monoclinic Ca2CoAlO5 in C2 by r2SCAN+U -> unit cell volume (36 atoms) 422.6 Å³
trigonal ordered In0.75Ga0.25Se in P3m1 by PBE+D3(BJ) -> unit cell volume (8 atoms) 225.7 Å³
ε-In2S3 by revPBE+D3 -> unit cell volume (hexagonal axes) 671.8 Å³, number of formula units Z 6
monoclinic CuGe2As3 in Cc by r²SCAN -> unit cell volume (24 atoms) 527.0 Å³
rocksalt MgSe by r²SCAN -> unit cell volume (8 atoms) 163.9 Å³
cubic Li2PdIn in F-43m by LDA -> unit cell volume (16 atoms) 241.8 Å³, volume per atom 15.11 Å³
hexagonal Ti2OS2 in P-6m2 by PBEsol -> unit cell volume 75.48 Å³, number of atoms in the cell 5
InGaO3 in Cmc21 by LDA -> unit cell volume (20 atoms) 238.2 Å³
tetragonal SrRh2As2 in P4/nmm by r²SCAN -> unit cell volume (10 atoms) 187.9 Å³, volume per atom 18.79 Å³
triclinic ordered GaAlTe0.5Se2.5 in P1 by LDA -> unit cell volume (10 atoms) 253.2 Å³
monoclinic MgCu2SnSe3Te in Cm by r²SCAN -> unit cell volume (Z = 2) 406.7 Å³
hcp Fe in P63/mmc by PBE (remark: doubtful) -> unit cell volume (2 atoms) 20.33 Å³
monoclinic Ga2ScAsS3 in Cm by PBEsol -> unit cell volume (14 atoms) 337.7 Å³, volume per atom 24.12 Å³
SiSSe in C2/m by SevenNet-0+D3(BJ) (machine-learned potential) -> unit cell volume 302.2 Å³, number of formula units Z 4
tetragonal Ni6AlAs in P4/mmm by PET-OMat-S (machine-learned potential) -> unit cell volume (Z = 1) 90.60 Å³
cubic CaZrO3 in Pm-3m by PBE -> unit cell volume (5 atoms) 70.86 Å³